Computed values

trigonal Ce1 I2 Sb1 Y1 (P3m1, #156) by r²SCAN+rVV10 => magnetic moment 0.00 μB per formula unit
tetragonal As1 Be4 Te3 (I-42m, #121) by r²SCAN+rVV10 => net magnetic moment 0.00 μB/formula unit
monoclinic LaTaO4 (P21/c) by DFT-r2SCAN => net moment 0.00 μB per formula unit
RuCo2NiGe2 (P3m1) by GAM (remark: another spin order may be lower) => net moment per formula unit 2.18 μB
BaSrSeS (R3m) by DFT-HSE06 => total magnetic moment 0.00 μB per formula unit
monoclinic Ba2 Ge2 Ni1 (C2/m, #12) by DFT-r2SCAN => total spin moment 0.00 μB/formula unit
zinc blende ZnS by DFT-r2SCAN => magnetic moment 0.00 μB/formula unit
monoclinic Mn1 O5 V2 (Cc, #9) by PBE+U => total spin moment 0.00 μB per formula unit
triclinic Br6 In2 Mg1 Mn1 (P-1, #2) by r²SCAN+U+rVV10 => magnetic moment 0.00 μB per formula unit
cubic Cl8 Li6 Mn1 (Fm-3m, #225) by r²SCAN+U => net magnetic moment 0.00 μB per formula unit
tetragonal Ga1 Ni1 Se2 (I-42d, #122) by rev-vdW-DF2 (remark: the magnetic order is undecided) => total magnetic moment per formula unit 0.50 μB
tetragonal Co1 O2 Tl1 (I-42d, #122) by r²SCAN+U => net magnetic moment 0.00 μB/formula unit